DFT results

According to PBEsol+D3(BJ), InGaNSb (space group Pmn21) has a density of electronic states g(E) within roughly 0.2 eV on either side of the Fermi level of 0.169 states/eV per atom.

At the HISS level, hexagonal HfNbCSn (space group P63mc, hexagonal) shows a density of electronic states g(E) within roughly 0.2 eV on either side of the Fermi level of 0.434 states/eV per atom.

According to MN15-L, orthorhombic Sc2ZrN3 (space group Immm, orthorhombic) (-1.5% strain along [010], no Poisson relaxation) has a density of electronic states g(E) within roughly 0.2 eV on either side of the Fermi level of 0.173 states/eV per atom.

According to DFT-HSE06, rhombohedral Zr3PO (space group R-3, rhombohedral) has a density of electronic states g(E) within roughly 0.2 eV on either side of the Fermi level of 0.252 states/eV per atom.